Simulation summary

[r²SCAN] Al8Ir2W (Immm, #71): unit cell volume = 331.8 Å³, number of atoms in the cell = 22, volume per atom = 15.08 Å³
[r²SCAN] PtLu2Si (Amm2, #38): unit cell volume = 165.7 Å³, number of atoms in the cell = 8